{"compound": "Sc4CBi2N", "space_group": "P-3m1", "method": "DFT-r2SCAN", "CIE 1976 lightness": 77, "CIELAB a*": 4, "b*": 4, "CIE 1976 a,b chroma": 6}
{"compound": "Rh₂SrBaSi₂", "space_group": "P4mm, no. 99", "method": "r2SCAN+rVV10", "CIE 1976 lightness": 70, "CIELAB a*": 1, "b*": 11, "CIE 1976 a,b chroma": 11}
{"compound": "AgCa₂AtO₆", "space_group": "R3, no. 146", "method": "DFT-r2SCAN", "CIE 1976 lightness": 44, "CIELAB a*": -7, "b*": 5, "CIE 1976 a,b chroma": 9}
{"compound": "YAuSi", "space_group": "P63/mmc", "method": "DFT-r2SCAN", "CIE 1976 lightness": 74, "CIELAB a*": 6, "b*": 16, "CIE 1976 a,b chroma": 17}
{"compound": "SnPdBaSb", "space_group": "Cmcm, no. 63", "method": "r2SCAN+rVV10", "CIE 1976 lightness": 77, "CIELAB a*": 1, "b*": 8, "CIE 1976 a,b chroma": 8}
{"compound": "Ag6SnBi", "space_group": "P-6m2", "method": "DFT-r2SCAN", "CIE 1976 lightness": 85, "CIELAB a*": 1, "b*": 0.00, "CIE 1976 a,b chroma": 1}
{"compound": "Ta₆AlC₃S₆", "space_group": "C2/m, no. 12", "method": "DFT-r2SCAN", "CIE 1976 lightness": 64, "CIELAB a*": 0.00, "b*": -4, "CIE 1976 a,b chroma": 4}
{"compound": "Fe₂WV", "space_group": "P4/mmm, no. 123", "method": "DFT-r2SCAN", "CIE 1976 lightness": 76, "CIELAB a*": 5, "b*": 1, "CIE 1976 a,b chroma": 5}
{"compound": "BiFeLa₃", "space_group": "R3m, no. 160", "method": "r2SCAN+rVV10", "CIE 1976 lightness": 74, "CIELAB a*": 2, "b*": -1, "CIE 1976 a,b chroma": 2}
{"compound": "Ni₄TbSi", "space_group": "Cmmm, no. 65", "method": "DFT-r2SCAN", "CIE 1976 lightness": 82, "CIELAB a*": 0.00, "b*": 6, "CIE 1976 a,b chroma": 6}
{"compound": "GaZr₄Ge", "space_group": "P4/mcc, no. 124", "method": "DFT-r2SCAN", "CIE 1976 lightness": 75, "CIELAB a*": 0.00, "b*": 0.00, "CIE 1976 a,b chroma": 1}
{"compound": "Cu₃Ni₂Ti₂", "space_group": "C2/m, no. 12", "method": "DFT-r2SCAN", "CIE 1976 lightness": 79, "CIELAB a*": -1, "b*": -1, "CIE 1976 a,b chroma": 2}
{"compound": "CsCl-type CuGd", "method": "DFT-r2SCAN", "CIE 1976 lightness": 71, "CIELAB a*": 7, "b*": 4, "CIE 1976 a,b chroma": 8}
{"compound": "CaC2-type GdC₂", "method": "DFT-r2SCAN", "CIE 1976 lightness": 83, "CIELAB a*": -5, "b*": 8, "CIE 1976 a,b chroma": 10}
{"compound": "RhCu8", "space_group": "I4/mmm", "method": "DFT-r2SCAN", "CIE 1976 lightness": 84, "CIELAB a*": 0.00, "b*": 4, "CIE 1976 a,b chroma": 4}
{"compound": "Au2In3Ga9", "space_group": "Immm", "method": "DFT-r2SCAN", "CIE 1976 lightness": 92, "CIELAB a*": 0.00, "b*": 0.00, "CIE 1976 a,b chroma": 0.00}
{"compound": "Zr₅SbP₂", "space_group": "I4/mcm, no. 140", "method": "DFT-r2SCAN", "CIE 1976 lightness": 76, "CIELAB a*": 1, "b*": 7, "CIE 1976 a,b chroma": 7}
{"compound": "Pd5AgAu4", "space_group": "P4/mmm", "method": "DFT-r2SCAN", "CIE 1976 lightness": 80, "CIELAB a*": 1, "b*": 6, "CIE 1976 a,b chroma": 6}
{"compound": "Ga₃Mg₅", "space_group": "Fmmm, no. 69", "method": "DFT-r2SCAN", "CIE 1976 lightness": 91, "CIELAB a*": -1, "b*": -2, "CIE 1976 a,b chroma": 2}
{"compound": "Ra2EuTeO6", "space_group": "Fm-3m", "method": "DFT-r2SCAN", "CIE 1976 lightness": 42, "CIELAB a*": -5, "b*": -3, "CIE 1976 a,b chroma": 5}
{"compound": "Ga₈Au₃Tb₃", "space_group": "Immm, no. 71", "method": "DFT-r2SCAN", "CIE 1976 lightness": 83, "CIELAB a*": -1, "b*": 1, "CIE 1976 a,b chroma": 1}
{"compound": "Sr2AgSn3", "space_group": "Pmm2", "method": "DFT-r2SCAN", "CIE 1976 lightness": 75, "CIELAB a*": -5, "b*": 2, "CIE 1976 a,b chroma": 5}
{"compound": "CoYB", "space_group": "P4/nmm, no. 129", "method": "r2SCAN+rVV10", "CIE 1976 lightness": 74, "CIELAB a*": -1, "b*": 3, "CIE 1976 a,b chroma": 3}
{"compound": "Bi", "space_group": "Cmcm, no. 63", "method": "r2SCAN+rVV10", "CIE 1976 lightness": 91, "CIELAB a*": 0.00, "b*": 2, "CIE 1976 a,b chroma": 2}
{"compound": "Pd4Te", "space_group": "P-421c", "method": "DFT-r2SCAN", "CIE 1976 lightness": 76, "CIELAB a*": -1, "b*": 4, "CIE 1976 a,b chroma": 4}
{"compound": "Sr2PtBr", "space_group": "P21/m", "method": "r2SCAN+rVV10", "CIE 1976 lightness": 62, "CIELAB a*": 0.00, "b*": 3, "CIE 1976 a,b chroma": 3}
{"compound": "Ni₂BaSbAs", "space_group": "I4mm, no. 107", "method": "DFT-r2SCAN", "CIE 1976 lightness": 66, "CIELAB a*": 2, "b*": 9, "CIE 1976 a,b chroma": 9}
{"compound": "In₆PdRh₅", "space_group": "Cmmm, no. 65", "method": "DFT-r2SCAN", "CIE 1976 lightness": 74, "CIELAB a*": 1, "b*": 8, "CIE 1976 a,b chroma": 8}
{"compound": "Pt5InSi", "space_group": "P4/mmm", "method": "DFT-r2SCAN", "CIE 1976 lightness": 81, "CIELAB a*": 1, "b*": -1, "CIE 1976 a,b chroma": 1}
{"compound": "InHfY₂N", "space_group": "P4/mmm, no. 123", "method": "DFT-r2SCAN", "CIE 1976 lightness": 78, "CIELAB a*": -1, "b*": 1, "CIE 1976 a,b chroma": 2}
{"compound": "Y₆Si₂AsTe₃", "space_group": "C2/m, no. 12", "method": "r2SCAN+rVV10", "CIE 1976 lightness": 65, "CIELAB a*": 2, "b*": 2, "CIE 1976 a,b chroma": 3}
{"compound": "ZnPdNiCa₂", "space_group": "Imm2, no. 44", "method": "DFT-r2SCAN", "CIE 1976 lightness": 78, "CIELAB a*": 1, "b*": 2, "CIE 1976 a,b chroma": 2}